Crystal, Symmetry, Case, Method, Remark, Result
MnAl2, No. 123, -, DFT (LDA), -, lowest optical phonon frequency at Γ (imaginary shown as negative) 216.5 1/cm
chalcopyrite cadmium silicon phosphide, -, -, DFT-r2SCAN, -, conduction band edge slope dE_c/dT at 300 K with fixed lattice parameters -0.18 meV/K; ZPR_c at fixed lattice constants -36 meV; CB edge energy shift ΔEc at 300 K excluding lattice expansion -73 meV
Ba2AgSb, No. 225, Te dopant on a Sb site, DD-RSH-CAM, -, (+1/0) charge transition level above the VBM 0.34 eV; (+1/0) charge transition level below the CBM 0.00 eV
amorphous Se50Si50, -, -, r2SCAN+rVV10, a learned potential made the glass, density ρ 3.229 g/cm^3; E-modulus 32.461 GPa; average number of nearest neighbors per atom 3.007; average bond distance 2.321 angstrom; ΔE_form -0.230 eV per atom
Fe4PdAl5, No. 123, -, DFT-r2SCAN, -, Fe 3d orbital occupancy per atom 7.0; occupied Fe 3d band center relative to the Fermi level -2.23 eV; Pd 4d orbital occupancy per atom 9.4; occupied Pd 4d band center relative to the Fermi level -4.13 eV; Al 3p orbital occupancy per atom 2.3; occupied Al 3p band center relative to the Fermi level -4.14 eV
PZT 75/25, No. 1, -, GW (G0W0 from r2SCAN), -, calculated electronic band gap 4.50 eV
YIrGa5, P4/mmm, -, DFT-r2SCAN, -, Vzz at the Y nucleus -1.44 ×10²¹ V/m²; quadrupole asymmetry parameter for yttrium 0.00
Ti3AlO(110), No. 63, 11.6 Å film, r2SCAN+D3(BJ), -, DOS near EF (about ±0.2 eV) 0.764 states/eV per atom
cubic BaZrO3, Pm-3m, self-trapped electron, DFT-r2SCAN, no self-trapped carrier was found, E_trap 0.00 eV
ZrMo3S2Te6, P3m1, -, rev-vdW-DF2, -, DOS near EF (about ±0.4 eV) 0.419 states/eV per atom
Sr3AlP3, No. 64, Al vacancy, DFT-HSE06, further charges may be stable, (+3/+1) charge transition level above the VBM 0.65 eV; (+3/+1) charge transition level below the CBM 1.15 eV; (+1/-3) charge transition level above the VBM 0.86 eV; (+1/-3) charge transition level below the CBM 0.94 eV
olivine-type Mg2SiSe4, -, Si self-interstitial, DFT-HSE06, -, (+4/+2) charge transition level above the VBM 0.54 eV; (+4/+2) charge transition level below the CBM 2.53 eV; (+2/0) charge transition level above the VBM 1.37 eV; (+2/0) charge transition level below the CBM 1.70 eV; (0/-2) charge transition level above the VBM 2.28 eV; (0/-2) charge transition level below the CBM 0.78 eV